Calculated properties

formula & symmetry & functional & result \\
\hline
Ni$_{5}$CuGa$_{3}$ & P6$_{3}$/mcm & r2SCAN & ⟨q$_{Bader}$⟩(Ni) -0.21 e; ⟨q$_{Bader}$⟩(Cu) 0.01 e; ⟨q$_{Bader}$⟩(Ga) 0.35 e \\
YTiSn & P4/nmm & r2SCAN & ⟨q$_{Bader}$⟩(Y) 1.53 e; ⟨q$_{Bader}$⟩(Ti) 0.70 e; ⟨q$_{Bader}$⟩(Sn) -2.23 e \\
Ag$_{3}$BiTe$_{3}$ & R-3 & r2SCAN+rVV10 & ⟨q$_{Bader}$⟩(Ag) 0.15 e; ⟨q$_{Bader}$⟩(Bi) 0.82 e; ⟨q$_{Bader}$⟩(Te) -0.43 e \\
hafnium pyrophosphate (HfP$_{2}$O$_{7}$) & P2$_{1}$/c & r2SCAN & ⟨q$_{Bader}$⟩(Hf) 2.88 e; ⟨q$_{Bader}$⟩(P) 3.92 e; ⟨q$_{Bader}$⟩(O) -1.53 e \\
Rb3NaMo2O8 & P-3m1 & r2SCAN & ⟨q$_{Bader}$⟩(Rb) 0.88 e; ⟨q$_{Bader}$⟩(Na) 0.90 e; ⟨q$_{Bader}$⟩(Mo) 2.65 e; ⟨q$_{Bader}$⟩(O) -1.10 e \\
RbNa2CeCl6 & R3 & r2SCAN+U & ⟨q$_{Bader}$⟩(Rb) 0.88 e; ⟨q$_{Bader}$⟩(Na) 0.89 e; ⟨q$_{Bader}$⟩(Ce) 2.11 e; ⟨q$_{Bader}$⟩(Cl) -0.79 e \\
CaLaGe & P-62m & r2SCAN & ⟨q$_{Bader}$⟩(Ca) 1.23 e; ⟨q$_{Bader}$⟩(La) 1.10 e; ⟨q$_{Bader}$⟩(Ge) -2.33 e \\
bismuth trifluoride (BiF$_{3}$) & Cmcm & r2SCAN+rVV10 & ⟨q$_{Bader}$⟩(Bi) 2.29 e; ⟨q$_{Bader}$⟩(F) -0.76 e \\